r2SCAN gives KLaO2 (space group R-3m) a F_vib including zero-point energy at 50 K of 40 meV per atom, a F_vib including zero-point energy at 100 K of 37 meV per atom, a F_vib including zero-point energy at 200 K of 21 meV per atom, a F_vib including zero-point energy at 298 K of -4 meV per atom, a F_vib including zero-point energy at 600 K of -123 meV per atom and a F_vib including zero-point energy at 1000 K of -340 meV per atom.
r2SCAN gives LaNiGeSi2 (space group I4mm) a C11 of 180 GPa, a C12 of 73.1 GPa, a C13 of 66.7 GPa, a C33 of 195 GPa, a C44 of 68.2 GPa and a C66 of 70.0 GPa.